At the r2SCAN+rVV10 with HSE06 band edges level, Fm-3m Ac(110) on R-3c AlF3(10-14) (remark: this method failed a lab check: a barrier's change between two metals on one substrate) shows an n-type Schottky barrier height of 2.41 eV and a p-type Schottky barrier height of 8.33 eV.
At the r2SCAN level, SrPd₂Bi (Pna2₁, #33) shows an electric field gradient V_zz at Sr of 3.59 ×10²¹ V/m², a strontium electric field gradient (EFG) asymmetry parameter of 0.56, a magnitude of e²qQ/h at the Sr site of 26.5 MHz, a highest Sr NQR frequency of 4.29 MHz, an electric field gradient V_zz at Bi of 31.5 ×10²¹ V/m² and a bismuth electric field gradient (EFG) asymmetry parameter of 0.49.
According to r2SCAN, NbPt (Pmma) has a single-axis rms displacement u_rms (Nb, 298 K) of 0.061 Å and a single-axis rms displacement u_rms (Pt, 298 K) of 0.058 Å.
At the r2SCAN level, HfTaMoRu (P4mm, #99) shows a basal-plane ρλ of 7.692 10⁻¹⁶ Ω m² and an out-of-plane (c-axis) ρλ product of 11.39 10⁻¹⁶ Ω m².
At the HSE06 level, C₁₆H₁₂Br₂CuN₂O₂ (P1̄, #2) shows a calculated direct gap E_g^dir of 2.78 eV.
At the BLYP+D3 level, KClF6 (R-3m) (-0.8% biaxial strain in the (11-20) plane) (remark: doubtful) shows a direction-averaged hole mass m_h (harmonic mean) of 3.917 m_e.
At the r2SCAN level, YZr2P3 (Immm) shows a calculated E_g of 0.00 eV.
At the r2SCAN+rVV10 with HSE06 band edges level, the In₂Ge₂O₇(010)/BaMg₂Bi₂(0001) interface shows a valence-band offset (In₂Ge₂O₇ minus BaMg₂Bi₂) of -4.20 eV and a conduction-band offset (In₂Ge₂O₇ minus BaMg₂Bi₂) of -0.895 eV.
According to MACE-MPA-0 (machine-learned potential), K₂Ag₂SeTe (P6̄m2, #187) has a lowest zone-centre optic mode frequency (negative when imaginary) of 32.55 cm^-1.
At the PET-OMat-S (machine-learned potential) level, HfZrAl (P6₃/mmc, #194) shows a ΔE_f of -0.31 eV atom⁻¹.
At the r2SCAN level, Zr₈Sn₂Sb (C2/m, #12) shows a resistivity–mean free path product along the worst axis of 28.8 ×10⁻¹⁶ Ω m².
At the r2SCAN+rVV10 level, MnPtSe₄ (C2/m, #12) shows a single-axis rms displacement u_rms (Mn, 0 K) of 0.044 Å, a single-axis rms displacement u_rms (Pt, 0 K) of 0.030 Å and a single-axis rms displacement u_rms (Se, 0 K) of 0.041 Å.
At the r2SCAN level, CaZnSiO₄ (Cmcm, #63) shows a shear modulus of 49.5 GPa, a Young's modulus of elasticity of 132 GPa, a Poisson's ratio of 0.33, a density of 3.90 g/cm^3, a bulk modulus −V(∂P/∂V) of 128 GPa and a Ranganathan–Ostoja-Starzewski anisotropy index of 2.0.
At the r2SCAN+SOC level, n-type carriers in spinel MgRh₂O₄ shows a peak τ-scaled power factor σS²/τ at 300 K of 20 ×10¹⁰ W/(m K² s), a peak τ-scaled power factor σS²/τ at 600 K of 51 ×10¹⁰ W/(m K² s) and a peak τ-scaled power factor σS²/τ at 900 K of 83 ×10¹⁰ W/(m K² s).
According to r2SCAN, Cu2Ga (Pnma) has an occupation n_3d per Cu atom of 9.7, a copper 3d band centre (filled states only, Fermi level at zero) of -3.60 eV, an occupation n_4s per Ga atom of 1.2, a gallium 4s band centre (filled states only, Fermi level at zero) of -7.30 eV, an occupation n_4p per Ga atom of 2.7 and a gallium 4p band centre (filled states only, Fermi level at zero) of -4.29 eV.
At the r2SCAN level, PrMg (Pm3̄m, #221) shows a highest phonon energy ħω_max of 26 meV.
According to HSE06, LiNbO3 (R3m) has a density of 3.994 g/cm^3, a mean distance to the closest neighbouring atom of 1.880 Å, a cell length a of 5.499 Å, a lattice constant c of 7.043 Å and a mean Li-site bond distance (CN = 12) of 2.738 Å. In experiments on LiNbO3 (point group 3m, R3c), the density is 4.7 g/cm³ (single crystal).
According to r2SCAN, Ni₃RuGe₂ (Pmc2₁, #26) has a plasma frequency of 2.03 eV, a root-mean-square Fermi velocity of 2.31 ×10⁵ m/s, a resistivity–mean free path product (ρλ) of 29.6 ×10⁻¹⁶ Ω m², a lowest free-carrier plasma energy of 1.62 eV, a largest principal plasma frequency of 2.24 eV and a product of bulk resistivity and mean free path (ρ_0λ) along the optimal axis of 23.7 ×10⁻¹⁶ Ω m².
According to r2SCAN+SOC, Rb₂KLuBr₆ (Fm3̄m, #225) has an energy separation of the spin-split valence bands of 0.00 meV, a spin-splitting parameter α of the valence band of 0.00 eV Å, a spin-orbit-induced spin splitting in the conduction band of 0.00 meV and a conduction-band spin-splitting coefficient α of 0.00 eV Å.
According to r2SCAN, a (110) slab of NaNi₄H₈ (I4̄m2, #119) (non-spin-polarized) has a surface energy σ of 0.48 J m⁻².
According to G0W0@r2SCAN, cubic boron arsenide (start: r²SCAN, carriers: holes) has a m_h* (G0W0, lightest direction) of 0.34 m_e, a maximum directional hole effective mass (G₀W₀) of 0.34 m_e, a hole DOS effective mass (G0W0) of 0.56 m_e, an assured DOS mass m_d* for holes from G₀W₀ of 0.56 m_e, a G0W0 Fermi surface complexity factor for holes of 2.1 and an assured hole complexity factor (G0W0) of 2.1.
According to r2SCAN, SrB₂S₄ (I4/m, #87) has a calculated minimum direct band gap of 3.258 eV.
At the r2SCAN level, CaPd₂PtB (P4mm, #99) shows a real part of the dielectric function at 633 nm of 2.3 and an optical dielectric constant (imaginary part, 633 nm) of 21.
At the r2SCAN level, TaMoAu (P2₁/m, #11) shows a density of states at the Fermi energy of 0.65 per eV per atom.
According to r2SCAN, Ta₂Rh₆B (Fm3̄m, #225) has an elastic stiffness constant C11 of 418 GPa, an elastic stiffness constant C12 of 209 GPa and an elastic stiffness constant C44 of 126 GPa.
According to r2SCAN+rVV10, a (110) slab of FeC₆H₂O₄N₂·2H₂O (P1̄, #2) (O termination above 2 H) has a surface energy σ of 0.34 J m⁻².
According to r2SCAN, GaIrO4 (P21/c) has a d_NN(Ir–O) of 1.93 Å and a d_NN(Ga–O) of 1.95 Å.
According to LDA, LaTaNi₂Ge₂ (P3̄m1, #164) has a DOS near E_F (about ±0.2 eV) of 0.729 states/eV per atom.
At the r2SCAN level, BaCeNiS₃ (Cmcm, #63) shows a CBM effective mass of 17.00 m_e.
According to r2SCAN+rVV10 shifted to the HSE06 gap, Ba₂CaAl₂As₄ (C2/m, #12) has a RI at 589 nm (along b) of 3.32, a refractive index for 589 nm light polarised at an angle of 19° to the a-axis of 3.62 and a principal refractive index at 589 nm (axis inclined 38° to c) of 3.95.
According to HSE06+SOC, n-type carriers in Ca₂InSbO₆ (P2₁/c, #14) has a thermopower at 300 K for a doping level of 1e+18 cm⁻³ of -374 μV/K, a thermopower at 300 K for a doping level of 1e+19 cm⁻³ of -186 μV/K and a thermopower at 300 K for a doping level of 1e+20 cm⁻³ of -56 μV/K.
According to BEEF-vdW, a (100)-oriented film of BaInP (around 8 Å in thickness, indices relative to the ordered structure's axes, outermost Ba exchanged for Sr) (remark: doubtful) has a DOS near E_F (about ±0.2 eV) of 0.307 states/eV per atom.